Task: estimate the r2SCAN with HSE06 band edges result for a C interstitial in CaB2C2 in I4/mcm, no. 140 (in the growth limit that most favours this defect).
Answer: defect formation energy at mid-gap 3.74 eV